Simulation summary

With r2SCAN meta-GGA, we obtain for Ga₄NbTi₅ in P4/mmm an energy width ΔE of the hyperbolic window of 0.00 eV and an average interband contribution to Im(ε) in the 800–2500 nm range of 41.